Simulation summary

Ba$_8$HfTi$_7$O$_{24}$ [No. 107], electrons | HSE06 + spin-orbit coupling | Seebeck coefficient S at T = 600 K and doping concentration 1e+18 cm⁻³ -584 uV/K | Seebeck coefficient S at T = 600 K and doping concentration 1e+19 cm⁻³ -386 uV/K | Seebeck coefficient S at T = 600 K and doping concentration 1e+20 cm⁻³ -188 uV/K | Seebeck coefficient S at T = 600 K and doping concentration 1e+21 cm⁻³ -46 uV/K
La$_2$YMg$_9$ [No. 166] | DFT-r2SCAN | ε″ (interband, 3 eV) 9.9 | ε″ (interband, 5 eV) 2.9
Zn$_x$Cd$_{1-x}$Se (x = 0.5)/MgS$_{1-x}$Se$_x$ (x = 0.5625) heterojunction, strained to Zn$_{0.625}$Cd$_{0.375}$Se (001) | HSE06 + spin-orbit coupling | ΔE$_c$ (MgS$_{0.4375}$Se$_{0.5625}$ relative to Zn$_{0.5}$Cd$_{0.5}$Se) 0.978 eV | ΔE$_v$ (Zn$_{0.5}$Cd$_{0.5}$Se relative to MgS$_{0.4375}$Se$_{0.5625}$) 1.06 eV | calculated energy gap of Zn$_{0.5}$Cd$_{0.5}$Se 1.74 eV | calculated energy gap of MgS$_{0.4375}$Se$_{0.5625}$ 3.79 eV
Zr$_2$V$_3$Rh [No. 166] | DFT-r2SCAN | calculated E$_{gap}$ 0.00 eV
NbRhIrPt [Pmmm] | DFT-r2SCAN | Nb 4d orbital occupancy per atom 4.0 | barycentre of the filled part of the Nb 4d band referenced to the Fermi energy -3.83 eV | Rh 4d orbital occupancy per atom 8.2 | barycentre of the filled part of the Rh 4d band referenced to the Fermi energy -3.23 eV | Ir 5d orbital occupancy per atom 7.9 | barycentre of the filled part of the Ir 5d band referenced to the Fermi energy -3.50 eV
Ni11Ir [P4/nmm] | DFT-r2SCAN | formation energy per atom 0.04 eV per atom
CaWO4 [I41/a] | DFT-r2SCAN | optical transition energy (median) 8.809 eV
alpha-PtO$_2$ [No. 164], holes | HSE06 + spin-orbit coupling | Seebeck coefficient S at room temperature and doping concentration 1e+18 cm⁻³ 753 uV/K | Seebeck coefficient S at room temperature and doping concentration 1e+19 cm⁻³ 554 uV/K | Seebeck coefficient S at room temperature and doping concentration 1e+20 cm⁻³ 356 uV/K | Seebeck coefficient S at room temperature and doping concentration 1e+21 cm⁻³ 159 uV/K
cubic CoAl$_2$O$_4$(100)/tetragonal BaWO$_4$(001) | r2SCAN+rVV10 | work of separation 1.98 J/m² | shortest distance across the interface 1.86 angstrom | dipole potential step across the interface 1.98 eV
MgSiAsP [P1], P1 order with 58% unlike pairs | DFT-PBEsol | m$_h$* (harmonic average over directions) 0.291 m_e | ΔE relative to the I212121 configuration -0.449 meV atom⁻¹
Y$_3$Ir$_2$Sn$_4$ [No. 12] | DFT-r2SCAN | N_4d(E$_F$) of Y in states/(eV·Y atom) 0.57 | N_5d(E$_F$) of Ir in states/(eV·Ir atom) 0.42 | N_5s(E$_F$) of Sn in states/(eV·Sn atom) 0.020 | N_5p(E$_F$) of Sn in states/(eV·Sn atom) 0.21
Mg$_2$Si$_{0.257}$Sn$_{0.743}$ [No. 225], random alloy | DFT-r2SCAN | avg. NN spacing (Mg–Si) 2.80 angstrom | avg. NN spacing (Mg–Sn) 2.91 angstrom
TiMnSb [P4/nmm] | SevenNet-l3i5 (machine-learned potential) (remark: without LO-TO splitting) | highest phonon wavenumber at q = 0 (without LO–TO splitting) 234 cm^-1
La$_3$IrAl$_3$Si$_2$ [No. 189] | DFT-r2SCAN | R(450 nm) 52 % | R(550 nm) 52 % | R(633 nm) 50 % | R(650 nm) 50 %
Sc$_3$GeN$_2$ [No. 194] | DFT-r2SCAN | electrical resistivity due to phonon scattering at room temperature in the direction of highest conductivity, calculated with r²SCAN 23.23 uOhm cm | maximum-to-minimum directional resistivity ratio from the r²SCAN functional 9.51 | Ziman resistivity ρ$_e$-ph at T = 77 K (r²SCAN) 6.84 uOhm cm | phonon-limited temperature coefficient of resistivity α (r2SCAN, 300 K) 0.356 % per K | τ$_{Drude}$ (300 K, r2SCAN) 11.1 fs | r2SCAN plasma frequency 3.64 eV
TbAgSe$_2$ [No. 109] | DFT-HSE06 | thermopower of the undoped material at 900 K assuming DOS-proportional scattering -736 uV/K
Ti4MoNi3 [Pmmm] | DFT-r2SCAN | DOS at the Fermi level 0.94 per eV per atom
(100)-oriented BaSrW$_2$O$_8$ surface [No. 119], 7.8 Å film | HISS+SOC (remark: doubtful: it includes the strain energy of another functional's geometry) | surface formation energy 0.30 J/m²
Sr$_2$NbO$_4$ [No. 139] | r2SCAN+rVV10 | lowest principal plasma energy 0.29 eV | ratio of the second-largest to the largest principal plasma energy 1 | solar absorptance of a flat surface 66 % | T$_{vis}$ (daylight, 10 nm thick film) 92 % | −Re(ε)/Im(ε) at a wavelength of 633 nm 0.00 | reflectance at 633 nm 5 %
Bi$_2$CrSe$_4$ [No. 12] | r2SCAN+rVV10 | abs(m$_{spin}$) on Cr (SOC) 3.42 μ_B | net spin magnetic moment including spin–orbit interaction 3.87 μB per formula unit
LuTaSe4 [P2/c] | DFT (LDA) (remark: doubtful: it includes the strain energy of another functional's geometry) | formation energy per atom -1.02 eV per atom
ErMn$_3$B$_2$ [No. 191] | DFT-r2SCAN (remark: 4f moments left out) | maximum local magnetic moment 2.32 μ_B | magnetization 1.08 T | absolute value of the spin polarization at E$_F$ 47 % | energy gain of the FM state over the most stable alternative spin configuration 43 meV per magnetic atom
RaFe2(P2O7)2 [P-1] | r2SCAN+U shifted to the HSE06 gap | principal index of refraction at λ = 589 nm with vibration direction 36° from c 1.70 | n (λ = 589 nm, E at 52° to b) 1.72 | refractive index n at 41° from [100] (λ = 589 nm) 1.74
La2Zn3Ga4Sn [P-4m2] | DFT-r2SCAN | R(450 nm) 61 % | R(550 nm) 59 % | R(633 nm) 61 % | R(650 nm) 61 %